Calculated properties

DFT-PBEsol gives ordered Mg$_{0.5}$Hg$_{0.5}$Te (I$\bar{4}$2d) (at 1 GPa) (remark: without LO-TO splitting) an ω$_{max}$(Γ) of 263 cm⁻¹.